First-principles data

Within r2SCAN meta-GGA, substitutional Li on the Si site (Li$_{\mathrm{Si}}$) in silica [#182] (substitution level 1/12) is found to have a substitution energy of 11.10 eV.

Within r2SCAN meta-GGA, GeOSe [#9] is found to have a distance to the convex hull of 122 meV atom⁻¹, a cohesive energy of 4.03 eV atom⁻¹ and a crystal density of 4.15 g cm⁻³.

Fr3Li2F5 [Fmm2] was studied in r2SCAN meta-GGA, where its distance to the convex hull equals 56 meV atom⁻¹, its crystal density equals 6.28 g cm⁻³ and its heat of formation with spin-orbit effects included equals -2.873 eV atom⁻¹.

Al$_{2}$Co$_{8}$TiW [#156] was studied in DFT-LDA (remark: doubtful: it includes the strain energy of another functional's geometry), where its formation energy per atom equals -0.27 eV atom⁻¹.

Within HSE06 hybrid DFT, ZrCuGa [P63/mmc] is found to have a volume per atom of 16.7 A^3/atom.

Within r2SCAN+rVV10, Bi$_{2}$STe$_{2}$ [#160] is found to have an electron eff. mass (ab plane) of 0.19 mₑ and an electron mass parallel to the c-axis of 0.62 mₑ.

BaLa$_{3}$O$_{12}$Ti$_{4}$ [#1] was studied in r2SCAN+U, where its elastic stiffness C45 equals 0.7 GPa, its elastic stiffness C46 equals 1.3 GPa and its elastic stiffness C56 equals 3.9 GPa.

InTe(110) on a tetragonal ZrO$_{2}$(100) substrate was studied in r2SCAN+rVV10 (remark: this method failed a lab check: work of separation), where its work of separation (WoS) equals 0.753 J/m².

Al$_{7}$Mg [#225] (spin-orbit: if heavy) was studied in r2SCAN with the coupling to phonons, where its Sommerfeld constant from r2SCAN with any spin-orbit coupling correction included equals 8.41 mJ/(mol K²).

Within r2SCAN meta-GGA, bismuth octaborate [#2] is found to have a bismuth 6s occupation number per atom of 1.8, a Bi 6s-band center vs. VBM (occupied states) of -7.84 eV, a bismuth 6p occupation number per atom of 1.3, a Bi 6p-band center vs. VBM (occupied states) of -3.44 eV, a boron 2p occupation number per atom of 1.1 and a B 2p-band center vs. VBM (occupied states) of -5.63 eV.

Within r2SCAN+rVV10, Cl$_{4}$CuLiTl$_{2}$ [#70] is found to have a distance to the convex hull of 50 meV atom⁻¹, a cohesive energy of 3.22 eV atom⁻¹, a crystal density of 5.28 g cm⁻³ and a heat of formation with spin-orbit effects included of -1.206 eV atom⁻¹.

Co$_{9}$NbV$_{2}$ [#123] was studied in r2SCAN meta-GGA, where its reflectance at a wavelength of 450 nm equals 67 %, its reflectance at a wavelength of 550 nm equals 65 %, its reflectance at a wavelength of 633 nm equals 67 % and its reflectance at a wavelength of 650 nm equals 67 %.

Within PET-OMAD-S (machine-learned potential), ordered Sn$_{0.125}$Ge$_{0.125}$Si$_{0.75}$ [#111] (-2.4% (001) biaxial strain) is found to have a strain energy per atom of 9.886 meV atom⁻¹ and an average in-plane stress (tensile positive) of -3.113 GPa.

La2PdPtAl2 [Pmc21] was studied in r2SCAN meta-GGA, where its La 5d projected DOS at the Fermi level (states/eV per La atom) equals 0.54, its La 4f projected DOS at the Fermi level (states/eV per La atom) equals 0.063, its Pd 4d projected DOS at the Fermi level (states/eV per Pd atom) equals 0.085, its Pt 5d projected DOS at the Fermi level (states/eV per Pt atom) equals 0.12 and its Al 3p projected DOS at the Fermi level (states/eV per Al atom) equals 0.29.

In the lab, CeO2 (Fm-3m) shows a linear thermal expansion coefficient of 10.6 10⁻⁶/K (cubic). Within r2SCAN meta-GGA, ceria (CeO2) [Fm-3m] is found to have an average linear thermal expansion coefficient at 100 K of 5.3 ppm/K, an average linear thermal expansion coefficient at 200 K of 9.2 ppm/K, an average linear thermal expansion coefficient at 300 K of 10.7 ppm/K, an average linear thermal expansion coefficient at 400 K of 11.3 ppm/K, an average linear thermal expansion coefficient at 500 K of 11.6 ppm/K and an average linear thermal expansion coefficient at 700 K of 11.9 ppm/K.

Substitutional As on the Se site (As$_{\mathrm{Se}}$) in orthorhombic silicon diselenide (defect formation energy minimized over growth conditions) was studied in r2SCAN+rVV10 with HSE06 band edges, where its ΔE$_{f}$(q = +1) with the Fermi energy at the VBM equals 0.75 eV, its ΔE$_{f}$(q = 0) with the Fermi energy at the VBM equals 1.11 eV and its ΔE$_{f}$(q = -1) with the Fermi energy at the VBM equals 2.65 eV.

Al$_{7}$Au [#225] was studied in r2SCAN meta-GGA, where its avg. Bader vol. (Au) equals 27.6 Å3 and its avg. Bader vol. (Al) equals 14.2 Å3.

Au$_{4}$GaSr$_{2}$Zn$_{3}$ [#115] was studied in r2SCAN meta-GGA, where its Fermi-level density of states g(E$_{F}$) in the presence of SOC equals 0.41 per eV per atom.

HgCdTe$_{2}$(100) [zincblende (110)]/CeO$_{2}$(110) was studied in r2SCAN+rVV10 with HSE06 band edges, where its valence band offset (film relative to the substrate) equals 2.70 eV and its conduction band offset (film relative to the substrate) equals -0.348 eV.

A sheet of GeSbTe3 [R-3] (1 layer) was studied in PET-OMat-S+D3(BJ) (machine-learned potential), where its cleavage energy equals 0.36 J/m².

CuRu$_{4}$Y$_{5}$ [#123] was studied in r2SCAN meta-GGA, where its Re ε$_{r}$ at 633 nm wavelength equals -0.43 and its imaginary relative permittivity (2nk) at 633 nm equals 14.

Within r2SCAN+SOC, conduction electrons in BaP$_{2}$ [#14] (remark: The undoped crystal's own electrons and holes change the coefficient by 10 μV/K or more up to 10¹⁹ per cm³ at 900 K, and the second set's often at heavier doping and lower temperature too. Those values hang on the gap, and on giving electrons and holes the same relaxation time. r2SCAN usually makes a gap too narrow. HSE06 gives these bands a gap of 1.12 eV) is found to have a Seebeck coefficient α for a doping density of 1e+18/cm³ at 600 K of -518 uV/K, a Seebeck coefficient α for a doping density of 1e+19/cm³ at 600 K of -324 uV/K, a Seebeck coefficient α for a doping density of 1e+20/cm³ at 600 K of -149 uV/K and a Seebeck coefficient α for a doping density of 1e+21/cm³ at 600 K of -73 uV/K.

Within r2SCAN+rVV10, a neutral Cs monovacancy (V$_{\mathrm{Cs}}$) in BCs$_{3}$P$_{2}$ [#15] (4e site (0, 0.16, 0.25), under Cs-rich conditions) is found to have a formation energy before relaxation of 2.72 eV and a change in total magnetic moment of 0.9 Bohr magnetons.

Within r2SCAN+SOC, p-type carriers in CuLaSTe [#14] (remark: The undoped crystal's own electrons and holes change the coefficient by 10 μV/K or more up to 10¹⁸ per cm³ at 600 K and up to 10¹⁹ at 900 K, and the second set's often at heavier doping and lower temperature too. Those values hang on the gap, and on giving electrons and holes the same relaxation time. r2SCAN usually makes a gap too narrow. HSE06 gives these bands a gap of 0.87 eV) is found to have a Seebeck coefficient α for a doping density of 1e+18/cm³ at 900 K of 43 uV/K, a Seebeck coefficient α for a doping density of 1e+19/cm³ at 900 K of 340 uV/K, a Seebeck coefficient α for a doping density of 1e+20/cm³ at 900 K of 224 uV/K and a Seebeck coefficient α for a doping density of 1e+21/cm³ at 900 K of 89 uV/K.